DFT results

Q: What does r²SCAN give for AgPd$_2$Sc$_2$ in P4/mbm?
A: The optical reflectivity R at 450 nm is 41 %, the optical reflectivity R at 550 nm is 47 %, the optical reflectivity R at 633 nm is 54 % and the optical reflectivity R at 650 nm is 54 %.

Task: estimate the r²SCAN result for AgPtPdB in R3m.
Answer: optical reflectivity R at 450 nm 42 %, optical reflectivity R at 550 nm 53 %, optical reflectivity R at 633 nm 62 % and optical reflectivity R at 650 nm 63 %

Task: estimate the r²SCAN result for TiPt6Zn5 in C2/m.
Answer: optical reflectivity R at 450 nm 56 %, optical reflectivity R at 550 nm 57 %, optical reflectivity R at 633 nm 54 % and optical reflectivity R at 650 nm 54 %

Task: estimate the r²SCAN result for ZrMgP in P4/nmm.
Answer: optical reflectivity R at 450 nm 44 %, optical reflectivity R at 550 nm 39 %, optical reflectivity R at 633 nm 37 % and optical reflectivity R at 650 nm 36 %

Q: What does r²SCAN give for Ba2InTiO6 in Fm-3m?
A: The optical reflectivity R at 450 nm is 11 %, the optical reflectivity R at 550 nm is 9 %, the optical reflectivity R at 633 nm is 6 % and the optical reflectivity R at 650 nm is 6 %.

Task: estimate the r²SCAN result for RuNaO$_2$ in C2/m.
Answer: optical reflectivity R at 450 nm 21 %, optical reflectivity R at 550 nm 13 %, optical reflectivity R at 633 nm 19 % and optical reflectivity R at 650 nm 23 %

Q: What does r²SCAN give for Pd$_5$MgCa$_4$ in P4/mmm?
A: The optical reflectivity R at 450 nm is 52 %, the optical reflectivity R at 550 nm is 64 %, the optical reflectivity R at 633 nm is 74 % and the optical reflectivity R at 650 nm is 74 %.

Task: estimate the r2SCAN+rVV10 result for BaPdScSe3 in P21/m.
Answer: optical reflectivity R at 450 nm 32 %, optical reflectivity R at 550 nm 29 %, optical reflectivity R at 633 nm 25 % and optical reflectivity R at 650 nm 24 %

Task: estimate the r²SCAN result for CaCo2Ga in P63/mmc.
Answer: optical reflectivity R at 450 nm 50 %, optical reflectivity R at 550 nm 48 %, optical reflectivity R at 633 nm 50 % and optical reflectivity R at 650 nm 53 %

Q: What does r²SCAN give for Ni2AgIn2 in P4/mbm?
A: The optical reflectivity R at 450 nm is 49 %, the optical reflectivity R at 550 nm is 55 %, the optical reflectivity R at 633 nm is 54 % and the optical reflectivity R at 650 nm is 54 %.

Q: What does r2SCAN+U give for W$_4$LaO$_{12}$ in Im$\bar{3}$m?
A: The optical reflectivity R at 450 nm is 3 %, the optical reflectivity R at 550 nm is 18 %, the optical reflectivity R at 633 nm is 80 % and the optical reflectivity R at 650 nm is 83 %.

Task: estimate the r²SCAN result for Zn$_7$AgLa$_2$ in P$\bar{4}$m2.
Answer: optical reflectivity R at 450 nm 61 %, optical reflectivity R at 550 nm 59 %, optical reflectivity R at 633 nm 65 % and optical reflectivity R at 650 nm 66 %

Task: estimate the r²SCAN result for Zr$_9$S$_2$ in I4$_1$/amd.
Answer: optical reflectivity R at 450 nm 52 %, optical reflectivity R at 550 nm 56 %, optical reflectivity R at 633 nm 57 % and optical reflectivity R at 650 nm 58 %

Task: estimate the r²SCAN result for GaAuY in P6$_3$/mmc.
Answer: optical reflectivity R at 450 nm 36 %, optical reflectivity R at 550 nm 49 %, optical reflectivity R at 633 nm 56 % and optical reflectivity R at 650 nm 55 %

Task: estimate the r²SCAN result for Zn$_2$RuBaGe in P4/mmm.
Answer: optical reflectivity R at 450 nm 41 %, optical reflectivity R at 550 nm 39 %, optical reflectivity R at 633 nm 40 % and optical reflectivity R at 650 nm 40 %

Task: estimate the r2SCAN+rVV10 result for SnY$_2$Sb in Cmcm.
Answer: optical reflectivity R at 450 nm 43 %, optical reflectivity R at 550 nm 41 %, optical reflectivity R at 633 nm 42 % and optical reflectivity R at 650 nm 41 %